First-principles data

formula; system; method; work of adhesion to Ag(001) by r2SCAN+rVV10 [J/m²]; wetting ratio with Ag(001) by r2SCAN+rVV10; energy of the interface with Ag(001) by r2SCAN+rVV10 [J/m²]
low quartz (SiO2); partner: Ag(001), face: (1 0 0); r2SCAN+rVV10; 1.10; 0.43; 2.70